DFT results

Q: What does r2SCAN+D3(BJ) give for KCd2InSe2S2 (Fmm2)?
A: The unit cell volume is 893.9 Å³ and the number of formula units Z is 4.

Task: estimate the PBEsol result for wurtzite ZnS (P63mc).
Answer: unit-cell volume 76.67 Å³ and number of formula units Z 2

Q: What does r2SCAN give for La4YGa5 (P4/mmm)?
A: The volume of the conventional unit cell (10 atoms) is 259.5 Å³.

Task: estimate the HSE06 result for La6SiPb2 (Amm2).
Answer: unit cell volume (18 atoms) 584.7 Å³ and volume per atom 32.48 Å³

Q: What does PBE give for PtCu2 (I4/mmm)?
A: The volume of the conventional unit cell (6 atoms) is 79.88 Å³.

Q: What does r2SCAN give for Ca2LaAu2 (P4/mbm)?
A: The volume of the conventional unit cell is 279.8 Å³, the number of atoms in the cell is 10 and the volume per atom is 27.98 Å³.

Q: What does r2SCAN+rVV10 give for La2NiTiO6 (P21/c)?
A: The conventional cell volume (Z = 2) is 239.6 Å³ and the volume per atom is 11.98 Å³.

Q: What does HSEsol give for KNa2Be3Sb3 (P3m1)?
A: The volume of the conventional unit cell is 218.1 Å³, the number of atoms in the cell is 9 and the volume per atom is 24.23 Å³.

Task: estimate the PBE result for Zr12Mn5Bi (Immm).
Answer: unit cell volume 729.7 Å³, number of formula units Z 2 and volume per atom 20.27 Å³

Task: estimate the PBEsol result for ullmannite-type IrSbS.
Answer: conventional cell volume (12 atoms) 218.8 Å³ and volume per atom 18.23 Å³

Q: What does r2SCAN give for TaRh (P4/mmm)?
A: The unit cell volume is 31.23 Å³ and the number of formula units Z is 1.

Task: estimate the r2SCAN result for NbSbO5 (P21/c).
Answer: cell volume 332.6 Å³ and number of atoms in the cell 28